Calculated properties

cubic Ag3AsSe4 (P-43m) by TPSS => cell volume per atom 26.8 Å³ per atom
MgGeIn2O5 (P3m1) by rev-vdW-DF2 => cell volume per atom 12.8 Å³ per atom
monoclinic VP4 (C2/c), biaxially strained by +1.5% in the (100) plane by PBEsol+DMFT => largest local d moment surviving at long times in the paramagnet 0.729 μB, maximum short-time (τ = 0) d-shell moment 2.007 μB, mass enhancement factor 1.785
AgTi2Te4 (P-1) by r²SCAN+rVV10 => elastic constant C24 -0.3 GPa, elastic constant C25 0.0 GPa, elastic constant C26 1.3 GPa, elastic constant C34 -1.9 GPa, elastic constant C35 0.4 GPa, elastic constant C36 -0.8 GPa
triclinic Cu3Nb2O8 (P-1), evaluated at temperature T = 300 K by DFT (r2SCAN) => median v_g (heat carriers, highest-κ direction) 2.2 km/s, median relaxation time of heat-carrying phonons along the highest-κ direction 12 ps
BaSr3Ca2Mo2O12 (R3m) by DFT (r2SCAN) => basal-plane hole effective mass 2.4 m₀, m_h* along c 2.7 m₀
orthorhombic ZnCrVO4 (Imma) by GW (G0W0 from r²SCAN) => energy separation between the spin-up and spin-down valence band maxima 1.02 eV, absolute energy difference between the majority- and minority-spin CBMs 0.93 eV, quasi-particle pole strength at the valence band top 0.63, Z_CBM 0.64
trigonal ordered Mg0.2Zn0.8O (P3m1), N-for-O substitution, Wyckoff position 1b at (1/3, 2/3, 0.42) by r²SCAN with HSE06 band edges => (0/1−) defect level above the top of the valence band 1.61 eV, (0/1−) defect level below the bottom of the conduction band 1.11 eV
AgZnInSe3 (Cm) by r²SCAN+rVV10 => specific heat capacity at constant volume c_V (T = 298 K) 0.273 J g⁻¹ K⁻¹
hexagonal MoSe2 (P-6m2) by r²SCAN+rVV10 and r²SCAN => wavenumber of the most intense infrared band 287 cm-1, absolute infrared intensity of the most intense band 68.9 km/mol, total IR intensity 91.9 km/mol, highest longitudinal-optic (LO) polar mode frequency 355 cm-1
orthorhombic Sc4SnS2 (Cmcm) by DFT (r2SCAN) => real part ε_1 of the complex permittivity for 633 nm light 1.2, Im(ε) at 633 nm 12
MgAg2ZnIn (P3m1) by DFT (r2SCAN) => real part ε_1 of the complex permittivity for 633 nm light 5.3, Im(ε) at 633 nm 31
tetragonal Hf4NbSn3 (I4/mcm) by DFT (r2SCAN) => imaginary part of the interband dielectric function at 3 eV 16, imaginary part of the interband dielectric function at 5 eV 10
trigonal Ba8Ta7O24 (P3m1) by DFT (r2SCAN) => N(E_F) 0.12 per eV per atom
skutterudite LaOs4P12 by DFT (r2SCAN) => mean net atomic charge of La from Bader analysis 1.72 e, mean net atomic charge of Os from Bader analysis 0.03 e, mean net atomic charge of P from Bader analysis -0.15 e
NbBO4(110)/BaHBr(101) heterojunction by r²SCAN+rVV10 with HSE06 band edges => valence band offset E_v(film) − E_v(substrate) -2.72 eV, conduction band offset E_c(film) − E_c(substrate) -2.49 eV
monoclinic AlSb3O6 (P21) by r²SCAN+rVV10 => cell volume per atom 15.7 Å³ per atom
monoclinic Zr8C4N3 (C2/m), (0 0 1) face by DFT (r2SCAN) => surface energy σ 1.72 J m-2
Cs2RbMnF6 (I4/m) by r²SCAN+U => cell volume per atom 19.6 Å³ per atom
tetragonal TiTaC2 (P4/mmm) by DFT (r2SCAN) => mean linear expansion coefficient α at 1000 K 7.4 ppm/K, mean linear expansion coefficient α at 1300 K 7.6 ppm/K
monoclinic Ni3B (P21/m) by DFT (r2SCAN) (remark: metallic, and in good metals electrons carry most of the heat) => Pugh's ratio B/G 3.40, longitudinal wave velocity 6.23 km/s, shear sound velocity 2.86 km/s, mean acoustic wave velocity 3.22 km/s, Debye temperature T_D 456 K, minimum lattice thermal conductivity κ_min 1.5 W/m-K
C14H14Br4Hg2S2 (C2/c) by r²SCAN+rVV10 => minimum C–H interatomic distance 1.08 Å, distance between nearest carbon atoms 1.39 Å, minimum C–S interatomic distance 1.78 Å, minimum Hg–Br interatomic distance 2.51 Å
Li4BiNiO6 (C2) by r²SCAN+U => abs(m_spin) on Ni (SOC) 0.98 μB
NiSbS (P213), (001) surface, 11.7 Å film by DFT (PBEsol) => density of states within about 0.2 eV of the Fermi energy 0.446 states/eV per atom
trigonal InAl5P4Sb2 (P3m1) by DFT (PBEsol) => frequency of the lowest Γ-point optical mode (negative values denote imaginary frequencies) 27.72 cm-1
BeZnSe2 (P3m1), -4.5% uniaxial strain along [0001] by OFR2 => cell volume per atom 19.2 Å³ per atom
Sc2Fe2Co15 (R-3m) by r²SCAN + spin-orbit coupling => magnetocrystalline anisotropy constant 1.24 MJ/m³, magnetic hardness parameter κ 0.82, theoretical maximum energy product 458 kJ/m³, spin magnetisation 1.52 T
tetragonal SrLa4ON4 (I4/m) by r²SCAN shifted to the HSE06 gap => refractive index n (λ → ∞) 2.69, high-frequency dielectric constant ε_∞ 7.23, n(589 nm) 2.79, double refraction at long wavelengths 0.085, birefringence at 589 nm 0.151, photon energy at which the direct absorption coefficient reaches 1 μm⁻¹ 1.39 eV
orthorhombic TlCuHfSe3 (Cmcm) by hybrid DFT (HSE06) => high-frequency dielectric constant ε_∞ 9.38, optical refractive index 3.06, birefringence 0.372, electronic zero-frequency reflectivity R(0) 0.258, electronic dipole polarizability 25.2 Å³ per formula unit
orthorhombic ordered LaSe0.75S0.25 (Cmmm) by r²SCAN+rVV10 => centroid of the occupied S 3p PDOS (E_F = 0) -4.76 eV
cubic ordered Mg0.25Hg0.75S (P-43m), H at an interstitial site by r²SCAN+rVV10 with HSE06 band edges => (1+/0) defect level above the top of the valence band 1.36 eV, (1+/0) defect level below the bottom of the conduction band 0.01 eV
trigonal Ta2NbSe2S4 (P3m1) by r²SCAN+rVV10 => cell volume per atom 21.2 Å³ per atom